Calculated properties

[r²SCAN+U] rhombohedral RhFeSr3O6 (R-3c): rms vibrational amplitude of strontium in the c direction at 298 K = 0.077 Å, rms displacement of Sr perpendicular to c at 298 K = 0.072 Å, rms vibrational amplitude of iron in the c direction at 298 K = 0.065 Å, rms displacement of Fe perpendicular to c at 298 K = 0.068 Å, rms vibrational amplitude of rhodium in the c direction at 298 K = 0.052 Å, rms displacement of Rh perpendicular to c at 298 K = 0.056 Å
[r2SCAN meta-GGA] orthorhombic SnNd2S5 (Pbam): rms vibrational amplitude of Nd in the a direction at 298 K = 0.107 Å, rms vibrational amplitude of Nd in the b direction at 298 K = 0.090 Å, rms vibrational amplitude of neodymium in the c direction at 298 K = 0.070 Å, rms vibrational amplitude of Sn in the a direction at 298 K = 0.097 Å, rms vibrational amplitude of Sn in the b direction at 298 K = 0.086 Å, rms vibrational amplitude of tin in the c direction at 298 K = 0.076 Å
[r2SCAN meta-GGA] AlB2-type TaB2 (P6/mmm): rms vibrational amplitude of tantalum in the c direction at 298 K = 0.061 Å, rms displacement of Ta perpendicular to c at 298 K = 0.048 Å, rms vibrational amplitude of boron in the c direction at 298 K = 0.064 Å, rms displacement of B perpendicular to c at 298 K = 0.057 Å
[r²SCAN+U] rhombohedral NbFeMg2O6 (R3): rms vibrational amplitude of oxygen in the c direction at 298 K = 0.076 Å, rms displacement of O perpendicular to c at 298 K = 0.071 Å